Calculated properties

r²SCAN run on LaAu2InSn (space group P4/nmm) finished: hull distance = 0.0 meV atom⁻¹, energy of cohesion = 4.00 eV/atom, electronic DOS g(EF) = 0.36 per eV per atom, band value of the electronic specific heat coefficient = 4.20 mJ/(mol K²), mass density = 10.54 g/cm3, DFT+SOC formation energy = -0.731 eV/atom
r²SCAN run on Ni₆Sb (space group R-3m, rhombohedral) finished: hull distance = 115 meV atom⁻¹, energy of cohesion = 4.31 eV/atom, electronic DOS g(EF) = 0.83 per eV per atom, band value of the electronic specific heat coefficient = 13.65 mJ/(mol K²), mass density = 9.62 g/cm3, DFT+SOC formation energy = 0.043 eV/atom